First-principles data

## MgGa2SiAs4 (I-42m)
HSE06 results
remark: with a line 87% as strong at 394 cm⁻¹
frequency of the strongest infrared line in HSE06: 249 cm⁻¹